Computed values

With r2SCANh, we obtain for Bi$_8$Y$_7$Sr$_{16}$SiO$_{48}$ (P$\bar{1}$, no. 2) a unit cell volume of 1160 Å³ and a number of formula units Z of 1.
Calculations on Ga$_2$Ge$_2$O$_7$ (C2/c, no. 15) with PET-OMAD-S (machine-learned potential) yield a unit-cell volume of 532.7 Å³ and a number of atoms in the cell of 44.
Calculations on the La-Al compound LaAl (Pm$\bar{3}$m, no. 221) with HSE06 hybrid DFT yield a unit cell volume of 54.79 Å³ and a number of formula units Z of 1.
With r2SCAN meta-GGA, we obtain for strontium carbide (P3$_1$21, no. 152) a volume of the conventional unit cell (9 atoms) of 173.0 Å³.
With DFT (PBEsol), we obtain for the scandium magnesium oxide Sc$_3$MgO (Pm$\bar{3}$m, no. 221) a unit-cell volume (5 atoms) of 87.64 Å³ and a volume per atom of 17.53 Å³.
Calculations on Mg2TiTaN4 (P2/m) with SevenNet-0 (machine-learned potential) yield a unit cell volume (Z = 1) of 82.75 Å³.
Calculations on YMgAlGeO6 (Ibca) with r2SCAN meta-GGA yield a conventional cell volume of 1757 Å³ and a number of formula units Z of 16.
With vdW-DF3-opt2, we obtain for the barium gadolinium indium telluride Ba$_2$GdInTe$_5$ (Cmc2$_1$, no. 36) a unit cell volume of 1292 Å³ and a number of formula units Z of 4.
With PBE+D3, we obtain for zinc telluride (P6$_2$22, no. 180) a cell volume V of 156.6 Å³ and a number of atoms in the cell of 6.
Calculations on silver tetraiodomercurate (I$\bar{4}$, no. 82) with r2SCAN meta-GGA yield a volume of the unit cell (14 atoms) of 534.2 Å³ and a volume per atom of 38.16 Å³.
Calculations on U3O8 (P-31m) with MACE-MPA-0 (machine-learned potential) yield a volume of the conventional unit cell of 155.8 Å³ and a number of formula units Z of 1.
Calculations on Cs$_7$SbTe$_2$ (P2$_1$/m, no. 11) with r2SCAN+rVV10 yield a unit cell volume (Z = 2) of 1073 Å³.